EAM (force field) predicts that CoCuAl3 (P3m1) has a volume of the unit cell of 78.68 Å³ and a number of atoms in the cell of 5.

r²SCAN gives Mg3N2 (P-3m1) a unit cell volume (Z = 1) of 57.15 Å³ and a volume per atom of 11.43 Å³.

r2SCAN+rVV10 predicts that Sr2CaRh (Cmcm) has a conventional cell volume of 549.9 Å³ and a number of atoms in the cell of 16.

CHGNet 0.3.0 (machine-learned potential) predicts that CoGeO3 (Cmcm) (remark: not the ground state) has a unit cell volume (Z = 4) of 195.4 Å³.

BEEF-vdW gives PbSn4Se5 (R-3m) a volume of the conventional unit cell (hexagonal axes) of 877.0 Å³, a number of atoms in the cell of 30 and a volume per atom of 29.23 Å³.

HISS+SOC predicts that Cu2ZnCl4 (I-42m) has a unit-cell volume of 318.9 Å³, a number of atoms in the cell of 14 and a volume per atom of 22.78 Å³.

r²SCAN gives Zr3Al3C5 (P63/mmc) a conventional cell volume (Z = 2) of 268.3 Å³.

r2SCAN+rVV10 predicts that Ga3PSe3 (Cmc21) has a cell volume (Z = 4) of 647.6 Å³.

GGA-PBEsol predicts that BeAg2SiSe4 (I-4) has a unit-cell volume (Z = 2) of 347.7 Å³ and a volume per atom of 21.73 Å³.

r²SCAN gives TiSi (Fm-3m) a unit-cell volume of 131.7 Å³, a number of formula units Z of 4 and a volume per atom of 16.47 Å³.

r²SCAN gives SrCaMg4Al4N8 (P1) a unit-cell volume of 218.2 Å³ and a number of formula units Z of 1.

GGA-PBEsol predicts that Pt2Sn5 (R-3m) has a unit-cell volume (hexagonal axes) of 492.3 Å³ and a number of atoms in the cell of 21.

r²SCAN gives Ra3NpO6 (C2/m) a volume of the unit cell (Z = 2) of 391.0 Å³ and a volume per atom of 19.55 Å³.

r2SCAN+rVV10 gives PbCd2O4 (Pbam) a unit cell volume of 185.4 Å³ and a number of formula units Z of 2.

CHGNet 0.3.0 (machine-learned potential) predicts that Cd3SeTe2 (P-3m1) has a cell volume V of 163.2 Å³ and a number of atoms in the cell of 6.

DFT-LDA gives ScTlSSe (P-6m2) a cell volume (Z = 2) of 180.5 Å³ and a volume per atom of 22.56 Å³.

r²SCAN predicts that La2Au3Si (Fmmm) has a volume of the unit cell (48 atoms) of 1145 Å³.

GGA-PBEsol gives Ba3Si6N2O12 (P-3) a conventional cell volume (Z = 1) of 314.2 Å³ and a volume per atom of 13.66 Å³.

GGA-PBEsol gives fluorite CdF2 a unit cell volume of 157.1 Å³ and a number of atoms in the cell of 12.

r2SCAN+D3(BJ) predicts that Sb4Te3 (R-3m) has a unit cell volume (hexagonal axes, Z = 6) of 1346 Å³.

MACE-MPA-0+D3(BJ) (machine-learned potential) predicts that POCl3 (Pmn21) (remark: doubtful: it relaxed to a cell whose proportions differ from the given one's by over 8%) has a unit cell volume of 283.0 Å³, a number of formula units Z of 2 and a volume per atom of 28.30 Å³.

r2SCAN0 gives tetradymite-type Sb2Te2Se (R-3m) a unit cell volume (hexagonal axes, 15 atoms) of 478.9 Å³.

r²SCAN gives Cu3Al2 (P-3m1) a conventional cell volume (Z = 1) of 69.75 Å³.

r2SCAN+rVV10 gives Mg2ZrBr6 (P-3m1) a cell volume (9 atoms) of 232.9 Å³.